Simulation summary

crystal, symmetry, method, remark, result
β-In0.25Ga1.75O3/β-Al0.25In0.25Ga1.5O3 on β-In0.25Ga1.75O3(001), -, a dielectric-dependent hybrid + SOC, this method failed a lab check: barrier for holes, valence-band offset (β-In0.25Ga1.75O3 minus β-Al0.25In0.25Ga1.5O3) -0.0369 eV
Mg2Sc2Ag3Zn, P-4m2, HSE06 hybrid DFT, -, calculated bandgap energy 0.0 eV